DFT-r2SCAN predicts that Ca4Ag3In (Pmm2) has an energy above hull (E$_{hull}$) of 28 meV per atom, a cohesive energy per atom of 2.77 eV/atom, a density of states at the Fermi energy of 0.66 per eV per atom, a γ$_{band}$ of 12.48 mJ/(mol K²) and a volumetric mass density of 4.49 g cm⁻³.